| Crystal | Space group | Case | Method | Remark | Result |
|---|---|---|---|---|---|
| ScInS3 | Cmc21 | N on S's site, site 4a at 0 0.39 0.68, in the growth that favours it most | r²SCAN+rVV10 with HSE06 band edges | further charges may be stable | formation energy at the VBM for charge state +1 3.04 eV; formation energy at the VBM for charge state 0 2.62 eV; formation energy at the VBM for charge state -1 2.92 eV |
| tetragonal AgMg₂GaTe₄ | I4̄2m | Zn_Ga, in the growth that favours it most | r²SCAN+rVV10 with HSE06 band edges | - | formation energy at the VBM for charge state 0 1.10 eV; formation energy at the VBM for charge state -1 1.25 eV |